Computed values

Task: estimate the HSE06+D3(BJ) result for CdBrI [P63mc] (at 4 GPa).
Answer: calculated bandgap energy 3.1 eV

Q: What does r2SCAN and r2SCAN+rVV10 give for BaSrMgAs2 (barium strontium magnesium arsenide) [Cmc2_1, #36] (remark: signs depend on the cell's orientation)?
A: The r33 is 3.27 pm/V, the r42 is -1.70 pm/V, the r23 is -1.57 pm/V, the r13 is -1.39 pm/V and the r51 is -0.71 pm/V.

Q: What does DFT-r2SCAN give for the (001) surface plane of Sc9Sb5O5 [P4/n, #85] (remark: on (001), N next to Sc, H to Sb and Sc)?
A: The dissociation barrier of adsorbed NH3 (r2SCAN) is 1.82 eV, the ΔE‡_diss from NH3(g) (r²SCAN) is 0.80 eV and the transition-state energy ETS for dissociative adsorption of NH3 (r²SCAN) is 0.797 eV.

Q: What does r2SCAN+U give for LiSr3FeO6 (lithium strontium iron oxide) [R-3c, #167]?
A: The Vzz(Li) is -0.129 ×10²¹ V/m², the asymmetry parameter of the electric field gradient at Li is 0.00, the Li NQCC (absolute value) is 0.124 MHz, the Li NQR frequency ν_NQR (highest line) is 0.062 MHz, the Vzz(Sr) is -7.16 ×10²¹ V/m² and the asymmetry parameter of the electric field gradient at Sr is 0.71.

Task: estimate the DFT-r2SCAN result for PbBiSbO6 [P-31c, #163].
Answer: formation energy relative to the convex hull 37 meV/atom, E_coh per atom 4.04 eV/atom, volumetric mass density 8.20 g/cc and formation energy with SOC -1.203 eV/atom

Task: estimate the r2SCAN+rVV10 result for Rb4KTl3Br8 [R-3m].
Answer: hole eff. mass (ab plane) 3.9 m0 and m*h,∥c 5.0 m0

Q: What does r2SCAN+rVV10 give for CsNiScS3 (cesium nickel scandium sulfide) [P2_1/m, #11]?
A: The D(EF) is 0.25 per eV per atom.

Task: estimate the DFT-r2SCAN result for Ni2InSeS2 [Cc, #9].
Answer: formation energy relative to the convex hull 88 meV/atom, E_coh per atom 3.83 eV/atom and volumetric mass density 5.13 g/cc

Q: What does DFT-r2SCAN give for Ca2Pt5InAl2 [P4/mbm]?
A: The real permittivity ε′ at 633 nm is -12 and the imaginary part of the dielectric constant at a wavelength of 633 nm is 16.

Task: estimate the HSE06 with spin–orbit coupling result for electron transport in ordered ZnSe0.2S0.8 [I-4m2, #119].
Answer: Seebeck coefficient S at T = 900 K and doping concentration 1e+18 cm⁻³ -426 μV K⁻¹, Seebeck coefficient S at T = 900 K and doping concentration 1e+19 cm⁻³ -234 μV K⁻¹ and Seebeck coefficient S at T = 900 K and doping concentration 1e+20 cm⁻³ -85 μV K⁻¹

Q: What does DFT (LDA) give for V2W intermetallic [C2/m, #12]?
A: The DOS near EF (about ±0.2 eV) is 1.130 states/eV per atom.

Task: estimate the DFT (LDA) result for beryllium monosulfide [P4_2/mnm, #136] (+1% uniaxial deformation along [001], cell otherwise fixed).
Answer: elastic strain energy 0.858 meV/atom and stress along the uniaxial loading direction (positive for tension) 1.973 GPa

Task: estimate the rev-vdW-DF2 result for RbTlF2 (rubidium thallium fluoride) [Amm2, #38] (1:1 superlattice).
Answer: V/N 23 Å³/atom

Q: What does DFT-HSE06 give for Na2RuO3 (sodium ruthenium oxide) [C2/c, #15]?
A: The calculated smallest direct gap is 2.14 eV.

Q: What does r2SCAN+rVV10 with HSE06 band edges give for Na2HgO2 (110) deposited on InP (110)?
A: The valence band offset Ev(film) − Ev(substrate) is -2.40 eV and the conduction band offset Ec(film) − Ec(substrate) is -0.99 eV.

Q: What does DFT (LDA) give for MnCu4Al5 [P4/mmm] (remark: doubtful)?
A: The spin polarization around the Fermi energy is -35.63 %.